Calculated properties

TaRh4Al5 (space group P4/mmm) was studied in r2SCAN meta-GGA, where its mean energy for a set of vacant lattice sites equals 1.13 eV.

Within r2SCAN meta-GGA, ErNi4Ge (space group Cmmm) is found to have a mean energy for a set of vacant lattice sites of 1.42 eV.